Computed values

r2SCAN+rVV10 gives C11H10CrO3 in P21/m a field gradient Vzz (Cr) of 3.67 ×10²¹ V/m², a field gradient's asymmetry (Cr) of 0.10, a quadrupole coupling size (Cr) of 13.3 MHz and a highest NQR line (Cr) of 6.66 MHz.
DFT (r2SCAN) gives Ce2NiSe4 in P21/m a field gradient Vzz (Ni) of -6.26 ×10²¹ V/m², a field gradient's asymmetry (Ni) of 0.62, a quadrupole coupling size (Ni) of 24.5 MHz and a highest NQR line (Ni) of 13.0 MHz.
DFT (r2SCAN) gives PtCo2 in Immm a field gradient Vzz (Co) of 1.22 ×10²¹ V/m², a quadrupole coupling size (Co) of 12.4 MHz and a highest NQR line (Co) of 2.57 MHz.
DFT (r2SCAN) predicts that IrRuBaSi2 in I-4m2 has a field gradient Vzz (Ba) of -15.6 ×10²¹ V/m², a field gradient's asymmetry (Ba) of 0.00, a quadrupole coupling size (Ba) of 88.8 MHz, a highest NQR line (Ba) of 44.4 MHz and a field gradient's asymmetry (Ru) of 0.00.
r2SCAN+rVV10 predicts that K4OBrCl in Cmcm has a field gradient Vzz (O) of 1.27 ×10²¹ V/m², a field gradient's asymmetry (O) of 0.01, a quadrupole coupling size (O) of 0.785 MHz, a highest NQR line (O) of 0.235 MHz, a field gradient Vzz (Br) of -2.59 ×10²¹ V/m² and a field gradient's asymmetry (Br) of 0.19.
DFT (r2SCAN) predicts that Al3Mg in P63/mmc has a field gradient Vzz (Mg) of 0.24 ×10²¹ V/m², a field gradient's asymmetry (Mg) of 0.00, a quadrupole coupling size (Mg) of 1.14 MHz, a highest NQR line (Mg) of 0.343 MHz, a field gradient Vzz (Al) of 0.17 ×10²¹ V/m² and a field gradient's asymmetry (Al) of 0.19.
r2SCAN+rVV10 predicts that EuN2H6Cl2 in C2/m has a field gradient Vzz (Eu) of -13.1 ×10²¹ V/m², a field gradient's asymmetry (Eu) of 0.55, a quadrupole coupling size (Eu) of 287 MHz, a highest NQR line (Eu) of 81.7 MHz, a field gradient Vzz (N) of -7.11 ×10²¹ V/m² and a field gradient's asymmetry (N) of 0.04.
DFT (r2SCAN) gives Sr2AgB2O6 in C2/m a field gradient Vzz (Ag) of 6.98 ×10²¹ V/m², a field gradient's asymmetry (Ag) of 0.99, a field gradient Vzz (Sr) of 4.91 ×10²¹ V/m², a field gradient's asymmetry (Sr) of 0.58, a quadrupole coupling size (Sr) of 36.2 MHz and a highest NQR line (Sr) of 5.86 MHz.
r2SCAN+U predicts that HgCuNa2F6 in P21/c has a field gradient Vzz (Na) of -0.88 ×10²¹ V/m², a field gradient's asymmetry (Na) of 0.66, a quadrupole coupling size (Na) of 2.21 MHz, a highest NQR line (Na) of 1.19 MHz, a field gradient Vzz (Cu) of -20.1 ×10²¹ V/m² and a field gradient's asymmetry (Cu) of 0.02.
DFT (r2SCAN) gives Al2RhRu in P4/mmm a field gradient Vzz (Al) of 0.80 ×10²¹ V/m², a field gradient's asymmetry (Al) of 0.91, a quadrupole coupling size (Al) of 2.84 MHz and a highest NQR line (Al) of 0.762 MHz.
DFT (r2SCAN) predicts that Cr2MgSrO8 in P-3m1 has a field gradient Vzz (Sr) of -11.1 ×10²¹ V/m², a field gradient's asymmetry (Sr) of 0.00, a quadrupole coupling size (Sr) of 81.8 MHz, a highest NQR line (Sr) of 13.6 MHz, a field gradient Vzz (Mg) of -0.65 ×10²¹ V/m² and a field gradient's asymmetry (Mg) of 0.00.
DFT (r2SCAN) gives Ag2CuTe2S6 in C2/m a field gradient Vzz (Ag) of 5.55 ×10²¹ V/m², a field gradient's asymmetry (Ag) of 0.00, a field gradient Vzz (Cu) of 2.21 ×10²¹ V/m², a field gradient's asymmetry (Cu) of 0.76, a quadrupole coupling size (Cu) of 11.8 MHz and a highest NQR line (Cu) of 6.43 MHz.
r2SCAN+U+rVV10 predicts that ScFeO2Cl2 in Pmm2 has a field gradient Vzz (Fe) of 3.25 ×10²¹ V/m², a field gradient's asymmetry (Fe) of 0.68, a field gradient Vzz (Sc) of -2.84 ×10²¹ V/m², a field gradient's asymmetry (Sc) of 0.37, a quadrupole coupling size (Sc) of 15.1 MHz and a highest NQR line (Sc) of 3.19 MHz.
DFT (r2SCAN) predicts that HfK4Sb2F14 in P-1 has a field gradient Vzz (Hf) of -3.77 ×10²¹ V/m², a field gradient's asymmetry (Hf) of 0.67, a quadrupole coupling size (Hf) of 307 MHz, a highest NQR line (Hf) of 62.7 MHz, a field gradient Vzz (Sb) of -33.9 ×10²¹ V/m² and a field gradient's asymmetry (Sb) of 0.35.
DFT (r2SCAN) predicts that Pt3Ru4Ni2 in C2/m has a field gradient Vzz (Ni) of -1.92 ×10²¹ V/m², a field gradient's asymmetry (Ni) of 0.59, a quadrupole coupling size (Ni) of 7.50 MHz and a highest NQR line (Ni) of 3.96 MHz.
r2SCAN+rVV10 predicts that WO2IBr in Cc has a field gradient Vzz (W) of 40.0 ×10²¹ V/m², a field gradient's asymmetry (W) of 0.77, a field gradient Vzz (I) of 27.7 ×10²¹ V/m², a field gradient's asymmetry (I) of 0.80, a quadrupole coupling size (I) of 461 MHz and a highest NQR line (I) of 126 MHz.
DFT (r2SCAN) predicts that NiAs-type CrSb has a field gradient Vzz (Cr) of -1.35 ×10²¹ V/m², a field gradient's asymmetry (Cr) of 0.01, a quadrupole coupling size (Cr) of 4.90 MHz, a highest NQR line (Cr) of 2.45 MHz, a field gradient Vzz (Sb) of 7.11 ×10²¹ V/m² and a field gradient's asymmetry (Sb) of 0.01.
DFT (r2SCAN) predicts that FeNi3Se4 in P-43m has a field gradient Vzz (Ni) of -0.61 ×10²¹ V/m², a field gradient's asymmetry (Ni) of 0.00, a quadrupole coupling size (Ni) of 2.39 MHz, a highest NQR line (Ni) of 1.19 MHz, a field gradient Vzz (Fe) of 0.00 ×10²¹ V/m² and a field gradient Vzz (Se) of 2.46 ×10²¹ V/m².
r2SCAN+rVV10 gives C8H16BrCoN4O5 in P21/m a field gradient Vzz (Co) of 8.71 ×10²¹ V/m², a field gradient's asymmetry (Co) of 0.46, a quadrupole coupling size (Co) of 88.5 MHz, a highest NQR line (Co) of 18.6 MHz, a field gradient Vzz (Br) of 46.1 ×10²¹ V/m² and a field gradient's asymmetry (Br) of 0.00.
r2SCAN+rVV10 gives ordered PdTe1.5Se0.5 in C2/m a field gradient Vzz (Se) of -3.42 ×10²¹ V/m² and a field gradient's asymmetry (Se) of 0.27.
r2SCAN+rVV10 predicts that Bi2In6Ir in Amm2 has a field gradient Vzz (Bi) of 7.04 ×10²¹ V/m², a quadrupole coupling size (Bi) of 71.9 MHz and a highest NQR line (Bi) of 11.8 MHz.
DFT (r2SCAN) predicts that Tm2O2Se in P-3m1 has a field gradient Vzz (O) of -2.02 ×10²¹ V/m², a field gradient's asymmetry (O) of 0.00, a quadrupole coupling size (O) of 1.25 MHz, a highest NQR line (O) of 0.375 MHz, a field gradient Vzz (Se) of 7.09 ×10²¹ V/m² and a field gradient's asymmetry (Se) of 0.00.
DFT (r2SCAN) gives Ti4PN3 in P63/mmc a field gradient Vzz (P) of -2.94 ×10²¹ V/m² and a field gradient's asymmetry (P) of 0.00.
DFT (r2SCAN) gives BiAu2Pd3 in Cmmm a field gradient Vzz (Bi) of -24.3 ×10²¹ V/m², a field gradient's asymmetry (Bi) of 0.21, a quadrupole coupling size (Bi) of 248 MHz and a highest NQR line (Bi) of 41.2 MHz.
DFT (r2SCAN) predicts that Hf4ScN5 in I4/m has a field gradient Vzz (Sc) of -0.32 ×10²¹ V/m², a field gradient's asymmetry (Sc) of 0.00, a quadrupole coupling size (Sc) of 1.70 MHz, a highest NQR line (Sc) of 0.364 MHz, a field gradient Vzz (Hf) of 1.16 ×10²¹ V/m² and a field gradient's asymmetry (Hf) of 0.38.
r2SCAN+U predicts that HgCu2SrBa3Tl2O10 in I4mm has a field gradient Vzz (Sr) of 1.17 ×10²¹ V/m², a field gradient's asymmetry (Sr) of 0.00, a quadrupole coupling size (Sr) of 8.65 MHz and a highest NQR line (Sr) of 1.44 MHz.
DFT (r2SCAN) gives Ag6ZnAl5 in C2/m a field gradient Vzz (Zn) of -1.56 ×10²¹ V/m², a field gradient's asymmetry (Zn) of 0.51, a quadrupole coupling size (Zn) of 4.61 MHz and a highest NQR line (Zn) of 1.32 MHz.
DFT (r2SCAN) gives CoTaTi in Fddd a field gradient Vzz (Ti) of -3.09 ×10²¹ V/m², a field gradient's asymmetry (Ti) of 0.88, a quadrupole coupling size (Ti) of 18.4 MHz, a highest NQR line (Ti) of 3.62 MHz, a field gradient Vzz (Ta) of 17.7 ×10²¹ V/m² and a field gradient's asymmetry (Ta) of 0.87.
r2SCAN+rVV10 predicts that RbGdSiS4 in Pnma has a field gradient Vzz (Rb) of 3.08 ×10²¹ V/m², a field gradient's asymmetry (Rb) of 0.09, a quadrupole coupling size (Rb) of 9.94 MHz, a highest NQR line (Rb) of 4.98 MHz, a field gradient Vzz (Gd) of 12.6 ×10²¹ V/m² and a field gradient's asymmetry (Gd) of 0.89.
DFT (r2SCAN) predicts that Sc3AuAl2 in P4/mmm has a field gradient Vzz (Al) of 0.14 ×10²¹ V/m², a field gradient's asymmetry (Al) of 0.00, a quadrupole coupling size (Al) of 0.503 MHz and a highest NQR line (Al) of 0.151 MHz.
r2SCAN+U gives CeKO2 in R-3m a field gradient Vzz (K) of -2.39 ×10²¹ V/m², a field gradient's asymmetry (K) of 0.00, a quadrupole coupling size (K) of 3.49 MHz, a highest NQR line (K) of 1.74 MHz, a field gradient Vzz (O) of 0.95 ×10²¹ V/m² and a field gradient's asymmetry (O) of 0.00.
DFT (r2SCAN) gives Al2Zn2AgCu2 in C2/m a field gradient Vzz (Cu) of -1.18 ×10²¹ V/m², a field gradient's asymmetry (Cu) of 0.81, a quadrupole coupling size (Cu) of 6.30 MHz, a highest NQR line (Cu) of 3.47 MHz, a field gradient Vzz (Ag) of 2.26 ×10²¹ V/m² and a field gradient's asymmetry (Ag) of 1.